Computed values

| formula | symmetry | functional | remark | result |
|---|---|---|---|---|
| orthorhombic LiAlTe₂ | Pna2₁, #33 | r²SCAN+rVV10 | - | volume of the unit cell 476.2 Å³; number of atoms in the cell 16 |
| pyrite-type SiAs₂ | Pa3̄, #205 | DFT-r2SCAN | - | cell volume V 222.1 Å³; number of formula units Z 4; volume per atom 18.51 Å³ |
| CaPtGeSi2 | I4mm | PET-OMat-S (machine-learned potential) | - | volume of the conventional unit cell (Z = 2) 187.9 Å³ |
| tetragonal In₃Al₂P₅ | I4̄m2, #119 | GFN1-xTB (tight binding) | - | unit cell volume 487.5 Å³; number of formula units Z 2 |
| SnC | R-3m | PET-MAD-S 1.6 (machine-learned potential) | - | volume of the unit cell (hexagonal axes, 12 atoms) 197.6 Å³ |
| cubic Ti₄Zn₂O | Fd3̄m, #227 | DFT-r2SCAN | - | conventional cell volume 1539 Å³; number of atoms in the cell 112; volume per atom 13.74 Å³ |
| cubic Y₇ScO₁₂ | Pa3̄, #205 | DFT-r2SCAN | - | volume of the conventional unit cell (80 atoms) 1163 Å³; volume per atom 14.54 Å³ |
| hexagonal Sc₂FeCo₃ | P6₃/mmc, #194 | DFT-PBEsol | - | cell volume V (12 atoms) 158.1 Å³ |
| tetragonal Au₂Mg | I4/mmm, #139 | MACE-MPA-0 (machine-learned potential) | - | unit cell volume 109.5 Å³; number of formula units Z 2; volume per atom 18.25 Å³ |
| rhombohedral PuGa | R3̄m, #166 | DFT-PBEsol | not the ground state | cell volume V (hexagonal axes) 111.3 Å³; number of atoms in the cell 6 |
| orthorhombic ordered Zr₀.₇₅Ti₀.₂₅TaSi | Amm2, #38 | DFT-PBEsol | doubtful: it relaxed to a cell whose proportions differ from the given one's by over 8% | cell volume V (24 atoms) 417.5 Å³; volume per atom 17.40 Å³ |
| triclinic USc₆C₆ | P1, #1 | DFT-r2SCAN | - | unit cell volume 186.9 Å³; number of atoms in the cell 13 |
| tetragonal HfZr₃O₈ | I4̄2m, #121 | DFT-PBE | - | unit cell volume 274.0 Å³; number of formula units Z 2; volume per atom 11.41 Å³ |
| monoclinic Ca₂Fe₃O₈ | C2, #5 | DFT-r2SCAN | - | cell volume V 299.3 Å³; number of formula units Z 2 |
| half-Heusler HfRuSb | - | DFT-HSE06 | - | volume of the conventional unit cell 246.0 Å³; number of atoms in the cell 12; volume per atom 20.50 Å³ |
| rhombohedral MgNi₂In₄ | R3̄m, #166 | DFT-PBEsol | - | unit cell volume (hexagonal axes, 21 atoms) 427.0 Å³; volume per atom 20.33 Å³ |
| hcp Mg | - | RPBE | - | unit cell volume (2 atoms) 47.19 Å³; volume per atom 23.60 Å³ |
| rhombohedral MnFe₆Ga₆ | R3̄m, #166 | DFT-r2SCAN | - | volume of the unit cell (hexagonal axes, 78 atoms) 1056 Å³; volume per atom 13.54 Å³ |
| cubic Sr₂Au₆In | Fm3̄m, #225 | DFT-PBEsol | - | unit-cell volume 832.6 Å³; number of atoms in the cell 36 |
| triclinic Cs₂Na₂ZrS₃Se | P1, #1 | AM05 | - | cell volume V (Z = 1) 348.1 Å³; volume per atom 38.67 Å³ |
| V6PtSn | Pm-3 | DFT-r2SCAN | - | unit-cell volume (8 atoms) 116.8 Å³ |
| Pb2BeSnTe4 | P2/m | DFT-r2SCAN | - | volume of the conventional unit cell 242.8 Å³; number of formula units Z 1; volume per atom 30.35 Å³ |
| TiRh2Al3 | P4/mmm | DFT-PBEsol | - | unit cell volume (6 atoms) 84.35 Å³ |
| triclinic InGa₂BNP₃ | P1, #1 | vdW-DF2 | - | cell volume V (Z = 1) 145.7 Å³ |
| orthorhombic ordered Hg₀.₆Zn₀.₄Se₀.₈S₀.₂ | Imm2, #44 | r²SCAN+rVV10 | - | cell volume (20 atoms) 509.8 Å³ |
| tetragonal Zn₃WN₄ | I4̄2m, #121 | MACE-MPA-0 (machine-learned potential) | - | cell volume 199.9 Å³; number of atoms in the cell 16 |
| tetragonal FeMoO₄ | I4₁md, #109 | DFT-r2SCAN | - | unit-cell volume (Z = 4) 259.2 Å³ |
| Mn3Ge2O8 | C2 | r²SCAN+U | - | cell volume V 277.4 Å³; number of formula units Z 2 |
| tetragonal ZrAgAu | I4mm, #107 | DFT-r2SCAN | - | unit cell volume 112.6 Å³; number of formula units Z 2 |
| rhombohedral YCu₈ | R3̄m, #166 | DFT-r2SCAN | - | volume of the conventional unit cell (hexagonal axes, Z = 21) 2550 Å³ |
| orthorhombic Ag₂BeSiSe₄ | Pmn2₁, #31 | DFT-r2SCAN | - | conventional cell volume 359.2 Å³; number of atoms in the cell 16 |
| orthorhombic La₂Ag₃AuSi₄ | C222, #21 | DFT-r2SCAN | - | cell volume V (Z = 2) 393.8 Å³ |